Formula  Symmetry  Method  Result
C6H12ClCuNO5  Cc  r²SCAN+rVV10  average Bader charge of N -1.10 e; average Bader charge of H 0.24 e; average Bader charge of Cu 1.13 e; average Bader charge of C 0.63 e; average Bader charge of O -1.21 e; average Bader charge of Cl -0.64 e
Pt9NiSc2  P4/mmm  r2SCAN meta-GGA  average Bader charge of Sc 1.71 e; average Bader charge of Ni 0.60 e; average Bader charge of Pt -0.45 e
AlIrRhY2  Imm2  r2SCAN meta-GGA  average Bader charge of Y 1.67 e; average Bader charge of Rh -2.06 e; average Bader charge of Ir -2.68 e; average Bader charge of Al 1.41 e
FeNi4  I4/m  r2SCAN meta-GGA  average Bader charge of Fe 0.49 e; average Bader charge of Ni -0.12 e
Ir2TaZrCa  I-4m2  r2SCAN meta-GGA  average Bader charge of Ca 1.41 e; average Bader charge of Zr 1.55 e; average Bader charge of Ta 1.12 e; average Bader charge of Ir -2.04 e
InSrAs  P3m1  r²SCAN+rVV10  average Bader charge of Sr 1.38 e; average Bader charge of In -0.02 e; average Bader charge of As -1.37 e
Sc5Rh3  P63/mcm  r2SCAN meta-GGA  average Bader charge of Sc 1.34 e; average Bader charge of Rh -2.24 e
Ni5GeSe2  I4/mmm  r²SCAN+rVV10  average Bader charge of Ni 0.08 e; average Bader charge of Ge 0.22 e; average Bader charge of Se -0.32 e